According to PBEsol, monoclinic CSi3 (C2/m) has a conventional cell volume of 236.6 Å³, a number of formula units Z of 4 and a volume per atom of 14.79 Å³.